DFT results

| formula | space group | case | functional | remark | result | experiment |
|---|---|---|---|---|---|---|
| Zn2TeSe | R3m | Li on Zn's site, site 3a at 0 0 0.49 | r2SCAN+rVV10 with HSE06 band edges | - | charge-state transition level (0/−1) referenced to the VBM 0.06 eV; charge-state transition level (0/−1) under the CBM 1.48 eV | - |
| huntite (CaMg3(CO3)4) | - | substitutional lithium on the calcium site | DD-RSH-CAM | further charges may be stable | charge-state transition level (0/−1) referenced to the VBM 2.61 eV; charge-state transition level (0/−1) under the CBM 7.54 eV | - |
| rutile (titanium dioxide) | - | substitutional hydrogen on the oxygen site | r2SCAN with HSE06 band edges | further charges may be stable | charge-state transition level (+1/0) referenced to the VBM 3.20 eV; charge-state transition level (+1/0) under the CBM 0.18 eV | TiO2 (phase not stated): defect level below the conduction band = 20 meV (for H, shallow donor) |
| Ag5(PO4)Se | P4/nmm | substitutional samarium on the silver site, 2c lattice site at (0.25, 0.25, 0.03) in reduced coordinates | HSE06 hybrid DFT | further charges may be stable; 4f levels left out | charge-state transition level (+2/+1) referenced to the VBM 1.26 eV; charge-state transition level (+2/+1) under the CBM 0.09 eV; charge-state transition level (+1/0) referenced to the VBM 1.33 eV; charge-state transition level (+1/0) under the CBM 0.02 eV | - |
| ordered SiSe0.5S1.5 | Cm | substitutional fluorine on the selenium site | r2SCAN+rVV10 with HSE06 band edges | - | charge-state transition level (+1/0) referenced to the VBM 1.29 eV; charge-state transition level (+1/0) under the CBM 2.20 eV; charge-state transition level (0/−1) referenced to the VBM 2.41 eV; charge-state transition level (0/−1) under the CBM 1.08 eV | - |
| YSc2N3 | P-3m1 | scandium vacancy | r2SCAN with HSE06 band edges | further charges may be stable | charge-state transition level (+3/−3) referenced to the VBM 0.24 eV; charge-state transition level (+3/−3) under the CBM 0.67 eV | - |
| strontium cyanate | R3c | nitrogen vacancy, at (0.04, 0.13, 0.38) on the 18b Wyckoff position | DD-RSH-CAM | - | charge-state transition level (+1/0) referenced to the VBM 4.12 eV; charge-state transition level (+1/0) under the CBM 3.16 eV; charge-state transition level (0/−1) referenced to the VBM 5.51 eV; charge-state transition level (0/−1) under the CBM 1.77 eV | - |
| BaAgScSe3 | P21/m | substitutional zirconium on the scandium site | r2SCAN+rVV10 with HSE06 band edges | - | charge-state transition level (+1/0) referenced to the VBM 1.22 eV; charge-state transition level (+1/0) under the CBM 0.20 eV | - |
| amorphous WO3 | - | Ta on W's site, mean over sites | HSE06 hybrid DFT | this method failed its lab check; a learned potential made the glass | charge-state transition level (0/−1) referenced to the VBM 1.11 eV; charge-state transition level (0/−1) under the CBM 2.66 eV | - |
| α-quartz silica | - | substitutional carbon on the oxygen site neighboring potassium in an interstitial position | PBE0 | C_O–K_i(+3) may not be converged; C_O–K_i(+2) may not be converged; the host may rearrange around C_O–K_i(+3) | charge-state transition level (+3/+2) referenced to the VBM 1.31 eV | - |
| Sr3Ga2P4 | C2/c | substitutional iron on the gallium site | HSE06 hybrid DFT | - | charge-state transition level (0/−1) referenced to the VBM 0.66 eV; charge-state transition level (0/−1) under the CBM 1.11 eV | - |
| paracelsian-type SrGa2Si2O8 | - | strontium vacancy | DD-RSH-CAM | further charges may be stable | charge-state transition level (0/−1) referenced to the VBM 2.01 eV; charge-state transition level (0/−1) under the CBM 6.59 eV; charge-state transition level (−1/−2) referenced to the VBM 3.43 eV; charge-state transition level (−1/−2) under the CBM 5.17 eV | - |